Calculated properties

r2SCAN predicts that Ag2Zn8Al (space group C2/m, no. 12) has a distance to the convex hull of 48 meV per atom, an E_coh of 1.90 eV atom⁻¹, a DOS at E_F of 0.28 per eV per atom, a band-structure Sommerfeld coefficient γ_band of 7.3 mJ/(mol K²) and a ρ of 7.75 g/cm^3. r2SCAN predicts that Sc3Ag2Zn7 (space group R-3m, no. 166) has a distance to the convex hull of 40 meV per atom, an E_coh of 2.64 eV atom⁻¹, a DOS at E_F of 0.61 per eV per atom, a band-structure Sommerfeld coefficient γ_band of 17.4 mJ/(mol K²) and a ρ of 6.68 g/cm^3. r2SCAN predicts that Mo2Rh3Pt3 (space group P-6m2, no. 187) has a distance to the convex hull of 61 meV per atom, an E_coh of 5.82 eV atom⁻¹, a DOS at E_F of 1.16 per eV per atom, a band-structure Sommerfeld coefficient γ_band of 21.92 mJ/(mol K²), a ρ of 15.41 g/cm^3 and an energy of formation including the spin-orbit interaction of -0.241 eV atom⁻¹. r2SCAN gives PdCuAu4 (space group C2/m, no. 12) a distance to the convex hull of 43 meV per atom, an E_coh of 3.65 eV atom⁻¹, a DOS at E_F of 0.27 per eV per atom, a band-structure Sommerfeld coefficient γ_band of 3.84 mJ/(mol K²), a ρ of 16.26 g/cm^3 and an energy of formation including the spin-orbit interaction of -0.048 eV atom⁻¹. r2SCAN gives Au5Bi4 (space group I4/mmm, no. 139) a distance to the convex hull of 108 meV per atom, an E_coh of 2.82 eV atom⁻¹, a DOS at E_F of 0.32 per eV per atom, a band-structure Sommerfeld coefficient γ_band of 6.75 mJ/(mol K²), a ρ of 14.24 g/cm^3 and an energy of formation including the spin-orbit interaction of 0.158 eV atom⁻¹. r2SCAN gives MgAg3Al3 (space group R-3) a distance to the convex hull of 50 meV per atom, an E_coh of 3.07 eV atom⁻¹, a DOS at E_F of 0.24 per eV per atom, a band-structure Sommerfeld coefficient γ_band of 3.99 mJ/(mol K²) and a ρ of 5.39 g/cm^3. r2SCAN gives LaIr3Al5 (space group Pnma, no. 62) a distance to the convex hull of 6 meV per atom, an E_coh of 5.75 eV atom⁻¹, a DOS at E_F of 0.42 per eV per atom, a band-structure Sommerfeld coefficient γ_band of 8.91 mJ/(mol K²), a ρ of 9.31 g/cm^3 and an energy of formation including the spin-orbit interaction of -0.930 eV atom⁻¹. r2SCAN predicts that Mg3PtAu2Ga3 (space group P-62m, no. 189) has a distance to the convex hull of 0.0 meV per atom, an E_coh of 3.48 eV atom⁻¹, a DOS at E_F of 0.36 per eV per atom, a band-structure Sommerfeld coefficient γ_band of 7.74 mJ/(mol K²), a ρ of 9.24 g/cm^3 and an energy of formation including the spin-orbit interaction of -0.581 eV atom⁻¹. r2SCAN gives VPd4Al (space group P4/mmm, no. 123) a distance to the convex hull of 47 meV per atom, an E_coh of 4.63 eV atom⁻¹, a DOS at E_F of 0.62 per eV per atom, a band-structure Sommerfeld coefficient γ_band of 8.70 mJ/(mol K²) and a ρ of 9.62 g/cm^3. r2SCAN predicts that Ti5NiGa4 (space group P4/mmm) has a distance to the convex hull of 49 meV per atom, an E_coh of 4.43 eV atom⁻¹, a DOS at E_F of 0.68 per eV per atom, a band-structure Sommerfeld coefficient γ_band of 15.9 mJ/(mol K²) and a ρ of 6.38 g/cm^3. r2SCAN predicts that ScIrAl5 (space group P4/mmm) has a distance to the convex hull of 7 meV per atom, an E_coh of 4.85 eV atom⁻¹, a DOS at E_F of 0.27 per eV per atom, a band-structure Sommerfeld coefficient γ_band of 4.48 mJ/(mol K²), a ρ of 5.19 g/cm^3 and an energy of formation including the spin-orbit interaction of -0.683 eV atom⁻¹. r2SCAN predicts that Ba2AlSi (space group P21/m, no. 11) has a distance to the convex hull of 39 meV per atom, an E_coh of 3.47 eV atom⁻¹, a DOS at E_F of 0.40 per eV per atom, a band-structure Sommerfeld coefficient γ_band of 3.72 mJ/(mol K²) and a ρ of 3.93 g/cm^3. r2SCAN gives FeAuAl2 (space group P4/mmm, no. 123) a distance to the convex hull of 76 meV per atom, an E_coh of 4.11 eV atom⁻¹, a DOS at E_F of 0.24 per eV per atom, a band-structure Sommerfeld coefficient γ_band of 2.24 mJ/(mol K²), a ρ of 9.17 g/cm^3 and an energy of formation including the spin-orbit interaction of -0.309 eV atom⁻¹. r2SCAN predicts that SrRh2Si2 (space group Fddd) has a distance to the convex hull of 30 meV per atom, an E_coh of 5.36 eV atom⁻¹, a DOS at E_F of 0.33 per eV per atom, a band-structure Sommerfeld coefficient γ_band of 3.90 mJ/(mol K²) and a ρ of 6.05 g/cm^3. r2SCAN gives ZrIr6Ga5 (space group Cmmm) a distance to the convex hull of 50 meV per atom, an E_coh of 5.78 eV atom⁻¹, a DOS at E_F of 0.23 per eV per atom, a band-structure Sommerfeld coefficient γ_band of 6.6 mJ/(mol K²), a ρ of 15.17 g/cm^3 and an energy of formation including the spin-orbit interaction of -0.535 eV atom⁻¹. r²SCAN+rVV10 predicts that Tl3Pb2Br8 (space group C2/m, no. 12) has a distance to the convex hull of 121 meV per atom, an E_coh of 2.78 eV atom⁻¹, a DOS at E_F of 0.53 per eV per atom, a band-structure Sommerfeld coefficient γ_band of 16.2 mJ/(mol K²), a ρ of 5.99 g/cm^3 and an energy of formation including the spin-orbit interaction of -0.766 eV atom⁻¹. r²SCAN+U gives Na3Ni2HfO6 (space group C2/m, no. 12) a distance to the convex hull of 47 meV per atom, a DOS at E_F of 0.17 per eV per atom, a band-structure Sommerfeld coefficient γ_band of 4.9 mJ/(mol K²), a ρ of 5.88 g/cm^3 and an energy of formation including the spin-orbit interaction of -2.072 eV atom⁻¹. r2SCAN gives Co2ZrIn (space group Fm-3m, no. 225) a distance to the convex hull of 0.0 meV per atom, an E_coh of 4.69 eV atom⁻¹, a DOS at E_F of 0.28 per eV per atom, a band-structure Sommerfeld coefficient γ_band of 2.60 mJ/(mol K²) and a ρ of 8.61 g/cm^3. r2SCAN predicts that Nb2OsB2 (space group P4/mnc, no. 128) has a distance to the convex hull of 24 meV per atom, an E_coh of 7.34 eV atom⁻¹, a DOS at E_F of 0.45 per eV per atom, a band-structure Sommerfeld coefficient γ_band of 5.35 mJ/(mol K²), a ρ of 11.06 g/cm^3 and an energy of formation including the spin-orbit interaction of -0.669 eV atom⁻¹. r2SCAN gives La2Rh (space group R-3m, no. 166) a distance to the convex hull of 16 meV per atom, an E_coh of 5.03 eV atom⁻¹, a DOS at E_F of 0.91 per eV per atom, a band-structure Sommerfeld coefficient γ_band of 6.45 mJ/(mol K²) and a ρ of 6.55 g/cm^3. r2SCAN gives Ca3IrAg2 (space group Cmmm, no. 65) a distance to the convex hull of 69 meV per atom, an E_coh of 3.47 eV atom⁻¹, a DOS at E_F of 0.35 per eV per atom, a band-structure Sommerfeld coefficient γ_band of 4.98 mJ/(mol K²), a ρ of 6.37 g/cm^3 and an energy of formation including the spin-orbit interaction of -0.272 eV atom⁻¹. r2SCAN gives SrMg2Ga (space group Cmcm) a distance to the convex hull of 6 meV per atom, an E_coh of 2.30 eV atom⁻¹, a DOS at E_F of 0.48 per eV per atom, a band-structure Sommerfeld coefficient γ_band of 4.52 mJ/(mol K²) and a ρ of 3.23 g/cm^3. r2SCAN gives YSc3C2Te2 (space group P3m1) a distance to the convex hull of 48 meV per atom, an E_coh of 5.52 eV atom⁻¹, a DOS at E_F of 0.18 per eV per atom, a band-structure Sommerfeld coefficient γ_band of 3.36 mJ/(mol K²), a ρ of 5.41 g/cm^3 and an energy of formation including the spin-orbit interaction of -1.018 eV atom⁻¹. r2SCAN predicts that La5AgSi2 (space group I4/mcm) has a distance to the convex hull of 24 meV per atom, an E_coh of 4.48 eV atom⁻¹, a DOS at E_F of 0.93 per eV per atom, a band-structure Sommerfeld coefficient γ_band of 17.52 mJ/(mol K²) and a ρ of 5.96 g/cm^3. r2SCAN gives LaPtAuGa2 (space group P4/nmm, no. 129) a distance to the convex hull of 0.0 meV per atom, an E_coh of 4.68 eV atom⁻¹, a DOS at E_F of 0.53 per eV per atom, a band-structure Sommerfeld coefficient γ_band of 6.20 mJ/(mol K²), a ρ of 11.01 g/cm^3 and an energy of formation including the spin-orbit interaction of -0.939 eV atom⁻¹. r2SCAN gives Ni7Zn2Ga3 (space group Fmmm, no. 69) a distance to the convex hull of 17 meV per atom, an E_coh of 3.98 eV atom⁻¹, a DOS at E_F of 0.42 per eV per atom, a band-structure Sommerfeld coefficient γ_band of 11.8 mJ/(mol K²) and a ρ of 9.03 g/cm^3. r2SCAN gives TaFeIrGa (space group F-43m, no. 216) a distance to the convex hull of 20 meV per atom, an E_coh of 6.09 eV atom⁻¹, a DOS at E_F of 0.29 per eV per atom, a band-structure Sommerfeld coefficient γ_band of 2.72 mJ/(mol K²), a ρ of 14.45 g/cm^3 and an energy of formation including the spin-orbit interaction of -0.442 eV atom⁻¹. r2SCAN predicts that TaRhPt2 (space group P4/mmm, no. 123) has a distance to the convex hull of 28 meV per atom, an E_coh of 6.91 eV atom⁻¹, a DOS at E_F of 0.19 per eV per atom, a band-structure Sommerfeld coefficient γ_band of 1.76 mJ/(mol K²), a ρ of 18.41 g/cm^3 and an energy of formation including the spin-orbit interaction of -0.718 eV atom⁻¹. r2SCAN predicts that Cs3AgCd2F9 (space group P-3m1) has a distance to the convex hull of 29 meV per atom, an E_coh of 3.48 eV atom⁻¹, a DOS at E_F of 0.19 per eV per atom, a band-structure Sommerfeld coefficient γ_band of 6.9 mJ/(mol K²) and a ρ of 5.61 g/cm^3. r2SCAN gives Mg2Pt4Cu3 (space group C2/m, no. 12) a distance to the convex hull of 59 meV per atom, an E_coh of 4.67 eV atom⁻¹, a DOS at E_F of 0.31 per eV per atom, a band-structure Sommerfeld coefficient γ_band of 6.57 mJ/(mol K²), a ρ of 13.25 g/cm^3 and an energy of formation including the spin-orbit interaction of -0.439 eV atom⁻¹. r2SCAN gives Zr2Pt9Bi (space group P4/mmm, no. 123) a distance to the convex hull of 70 meV per atom, an E_coh of 6.13 eV atom⁻¹, a DOS at E_F of 0.32 per eV per atom, a band-structure Sommerfeld coefficient γ_band of 9.1 mJ/(mol K²), a ρ of 17.72 g/cm^3 and an energy of formation including the spin-orbit interaction of -0.679 eV atom⁻¹. r2SCAN gives L12 Hf3Al a distance to the convex hull of 16 meV per atom, an E_coh of 5.91 eV atom⁻¹, a DOS at E_F of 0.80 per eV per atom, a band-structure Sommerfeld coefficient γ_band of 7.56 mJ/(mol K²), a ρ of 11.58 g/cm^3 and an energy of formation including the spin-orbit interaction of -0.241 eV atom⁻¹.